When AuBiSr (P-6m2) is calculated with DFT-r2SCAN, the conventional cell volume (3 atoms) is 92.01 Å³.
We ran r²SCAN+D4 on Bi8Se9 (R-3m) and found that its unit cell volume (hexagonal axes) is 1533 Å³ and its number of formula units Z is 3.
We ran DFT (LDA) on Ba2AgMg4Al3 (P-4m2) and found that its cell volume V is 257.8 Å³, its number of atoms in the cell is 10 and its volume per atom is 25.78 Å³.
We ran PET-MAD-S 1.6 (machine-learned potential) on ClCs2I3Sr (Immm) and found that its conventional cell volume is 709.3 Å³, its number of formula units Z is 2 and its volume per atom is 50.66 Å³.
When La2Y2Zn3Ga (R3m) is calculated with DFT-r2SCAN, the unit-cell volume (hexagonal axes, Z = 3) is 595.0 Å³ and the volume per atom is 24.79 Å³.
When CoPd2Zn (P4mm) is calculated with MACE-MPA-0 (machine-learned potential), the unit-cell volume is 55.68 Å³ and the number of atoms in the cell is 4.
When MnSb3 (Im-3) is calculated with DFT-r2SCAN, the volume of the conventional unit cell (Z = 8) is 818.2 Å³.
We ran r²SCAN+rVV10 on Ca3MoO6 (R-3) and found that its volume of the conventional unit cell (hexagonal axes, 60 atoms) is 819.6 Å³.
We ran DFT-PBEsol on As2MgP2 (P2_1/c) and found that its unit cell volume (Z = 2) is 212.1 Å³.
When Na3As-type trisodium phosphide is calculated with PET-OMAD-S (machine-learned potential), the cell volume V is 185.4 Å³ and the number of atoms in the cell is 8.
When Sr3AlN3 (P63/m) is calculated with PET-OMat-S (machine-learned potential), the unit cell volume is 273.9 Å³, the number of formula units Z is 2 and the volume per atom is 19.57 Å³.
We ran DFT-PBE on rutile-type manganous fluoride and found that its unit cell volume is 81.12 Å³, its number of atoms in the cell is 6 and its volume per atom is 13.52 Å³.
We ran DFT-HSE06 on CoGaMn2 (F-43m) (remark: doubtful: the run may have ended in a false, metastable or unconverged electronic or spin state) and found that its unit cell volume (Z = 4) is 238.5 Å³.
We ran DFT-r2SCAN on Cr2SiV (P4_2/mmc) and found that its cell volume is 93.84 Å³ and its number of atoms in the cell is 8.
When Cd3O6U (P2_1/c) is calculated with DFT-r2SCAN, the conventional cell volume is 271.4 Å³ and the number of formula units Z is 2.
We ran DFT-PBEsol on LaFeAl3 (Pm-3m) and found that its volume of the unit cell (5 atoms) is 93.50 Å³.
When calcite CaCO3 (R-3c) is calculated with DFT-r2SCAN, the cell volume (hexagonal axes, 30 atoms) is 367.8 Å³ and the volume per atom is 12.26 Å³.
When AlBe3Ta2 (P6_3/mmc) is calculated with DFT-r2SCAN, the unit cell volume (12 atoms) is 149.9 Å³.
We ran BLYP on CoMnNiPt (Pmmm) and found that its unit cell volume (4 atoms) is 53.52 Å³.
We ran DFT-r2SCAN on HfTi2TaC3N (R3m) and found that its volume of the conventional unit cell (hexagonal axes, Z = 3) is 259.4 Å³ and its volume per atom is 10.81 Å³.
When CsI8Rb2Th (P2/m) is calculated with r²SCAN+rVV10, the conventional cell volume (Z = 1) is 539.2 Å³ and the volume per atom is 44.93 Å³.
When γ-TiCu (P4/nmm) is calculated with EAM (force field), the volume of the unit cell (Z = 2) is 59.39 Å³.
We ran HSE12 on AsCu2 (Fm-3m) and found that its cell volume V (12 atoms) is 185.0 Å³.
When magnesium dinitrate (P-3m1) is calculated with r²SCAN+rVV10, the unit-cell volume (9 atoms) is 109.7 Å³ and the volume per atom is 12.19 Å³.
We ran SevenNet-0 (machine-learned potential) on F14In2Lu3Sc (Imm2) and found that its unit-cell volume (40 atoms) is 649.0 Å³.
We ran PBE+U on K3MnNiO4 (Cmcm) and found that its cell volume (36 atoms) is 630.0 Å³ and its volume per atom is 17.50 Å³.
When TaMoSSe3 (P3m1) is calculated with HSE06+D3(BJ), the volume of the conventional unit cell (6 atoms) is 114.8 Å³.
We ran DFT-r2SCAN on GaSb (Fm-3m) and found that its volume of the unit cell (Z = 4) is 189.2 Å³ and its volume per atom is 23.65 Å³.
We ran DFT-HSE06 on BiRhS (P2_13) and found that its volume of the conventional unit cell is 231.0 Å³ and its number of atoms in the cell is 12.
We ran r²SCAN+U on BaCu3O12Rh4 (Im-3) and found that its conventional cell volume (40 atoms) is 423.6 Å³.
When MgTi2C (R3m) is calculated with DFT-PBEsol, the conventional cell volume (hexagonal axes, 12 atoms) is 181.8 Å³.
We ran SevenNet-0 (machine-learned potential) on AgAuInPt (P4_2/mmc) and found that its unit cell volume (8 atoms) is 143.2 Å³.